Simulation summary

We ran PET-MAD-S 1.6 (machine-learned potential) on orthorhombic Na₂Ag₂TiS₄ (sodium silver titanium sulfide) (C222, orthorhombic) and found that its unit cell volume (Z = 2) is 432.4 Å³.

When trigonal BaSnP₂O₈ (P-3m1, trigonal) is calculated with GGA-PBEsol, the unit cell volume is 177.0 Å³ and the number of formula units Z is 1.

We ran PBE+D3(BJ) on orthorhombic ordered Cd₀.₂₅Hg₀.₇₅I₁.₂₅Br₀.₇₅ (Pmm2, orthorhombic) and found that its cell volume is 451.3 Å³ and its number of atoms in the cell is 12.

We ran GGA-PBEsol on cubic Si₃Ge₅ (P-43m, cubic) and found that its unit cell volume is 172.8 Å³ and its number of formula units Z is 1.

When hexagonal nickel trialuminide (P6₃/mmc, hexagonal) is calculated with LDA, the unit cell volume (8 atoms) is 110.8 Å³.

We ran PET-OMat-S (machine-learned potential) on A15 V3As (Pm-3n) and found that its volume of the unit cell (8 atoms) is 105.9 Å³ and its volume per atom is 13.23 Å³.

When tetragonal intermetallic Sc₂Mg₂Ag (I4/mmm, tetragonal) is calculated with r²SCAN+rVV10, the cell volume is 217.5 Å³ and the number of formula units Z is 2.

We ran HISS on orthorhombic BaCaBeSb₂ (barium calcium beryllium antimonide) (Cmc2₁, orthorhombic) and found that its unit cell volume (Z = 4) is 598.8 Å³.

We ran GGA-PBE on monoclinic Ta₂Ti₂Si₃Ge (Pm, monoclinic) and found that its cell volume V is 126.7 Å³ and its number of formula units Z is 1.

We ran r²SCAN+rVV10 on rhombohedral Tl₂Np₃SnS₈ (thallium neptunium tin sulfide) (R3m, rhombohedral) and found that its cell volume V (hexagonal axes, 42 atoms) is 1281 Å³.

We ran MACE-MPA-0 (machine-learned potential) on Pb3Sn2ZnTe6 (C2/m) and found that its unit cell volume (24 atoms) is 787.3 Å³.

We ran BEEF-vdW on hexagonal HgGaSSe (P6₃mc, hexagonal) and found that its unit cell volume is 211.0 Å³ and its number of atoms in the cell is 8.

When orthorhombic niobium digermanide (Pnma, orthorhombic) is calculated with MACE-MPA-0 (machine-learned potential), the unit cell volume is 206.6 Å³ and the number of formula units Z is 4.

When tetragonal ordered NbSi₀.₇₅Ge₀.₂₅Se (I-42m, tetragonal) is calculated with rVV10, the unit cell volume (24 atoms) is 463.0 Å³.

We ran r²SCANh on triclinic Y₄Bi₄Sn₆RuWO₂₈ (P1, triclinic) and found that its unit cell volume (Z = 1) is 574.2 Å³ and its volume per atom is 13.05 Å³.

When Sr3PtTe4 (C2/m) is calculated with r²SCAN, the volume of the unit cell (Z = 20) is 5528 Å³.